DFT results

[r²SCAN] Mg4PoSe3 in P-6m2: cell volume V = 180.5 Å³, number of atoms in the cell = 8
[vdW-DF3-opt2] Mg2LaZn4 in I4/mmm: cell volume V (14 atoms) = 267.3 Å³
[AM05] ScAgTe2 in P-421m: cell volume V = 204.5 Å³, number of formula units Z = 2
[r²SCAN] CeTaC2 in Fd-3m: cell volume V (64 atoms) = 880.0 Å³
[PBEsol] Al5PAs4 in R3m: cell volume V (hexagonal axes) = 672.4 Å³, number of formula units Z = 3
[r2SCAN+U] MgVO3 in P-1: cell volume V = 100.0 Å³, number of atoms in the cell = 10
[r²SCAN] Sc2Rh4Ag2B in I4/mmm: cell volume V (Z = 2) = 267.2 Å³
[r2SCAN+rVV10, at 300 K with vibrations] rock-salt PbTe in Fm-3m: cell volume V (Z = 4) = 278.6 Å³
[MACE-MPA-0 (machine-learned potential)] Zn3SSe2 in Cmc21: cell volume V = 542.4 Å³, number of formula units Z = 4
[r²SCAN] Fe3Pt in Fm-3m: cell volume V (16 atoms) = 207.8 Å³
[r²SCAN] Cu3FeF6 in P-31m: cell volume V = 129.4 Å³, number of atoms in the cell = 10
[r2SCAN+rVV10] TlAlS2 in C2/c: cell volume V = 1569 Å³, number of atoms in the cell = 64
[PBEsol] Co8Ga in I4/mmm: cell volume V = 191.8 Å³, number of atoms in the cell = 18, volume per atom = 10.66 Å³
[SevenNet-0 (machine-learned potential)] Cu2O in Fd-3m: cell volume V = 601.2 Å³, number of atoms in the cell = 24, volume per atom = 25.05 Å³
[PBEsol] Ag2CdSe4 in I41/a: cell volume V (Z = 4) = 620.7 Å³
[PET-OMAD-S (machine-learned potential)] InGaS3 in P61: cell volume V = 699.6 Å³, number of atoms in the cell = 30
[PET-OMat-S (machine-learned potential)] Sn3Ge3Se2S2Te2 in Cm: cell volume V (24 atoms) = 646.0 Å³, volume per atom = 26.92 Å³
[r²SCAN] aluminium tantalate in I41md: cell volume V (24 atoms) = 247.4 Å³
[r²SCAN] Sc6NiSi3 in P63/m: cell volume V = 396.4 Å³, number of formula units Z = 2
[r²SCAN] SrLaCuSTe2 in Cmcm: cell volume V (24 atoms) = 683.9 Å³
[r2SCAN+SOC] BeCd3Te4 in I-42m: cell volume V (Z = 2) = 505.1 Å³
[mBEEF] Ti2MoAl3 in Cmmm: cell volume V = 185.3 Å³, number of atoms in the cell = 12, volume per atom = 15.44 Å³
[r²SCAN] MgCd3 in Imm2: cell volume V = 170.0 Å³, number of atoms in the cell = 8
[r²SCAN] ZrTiV2N4 in Pmmm: cell volume V = 78.68 Å³, number of formula units Z = 1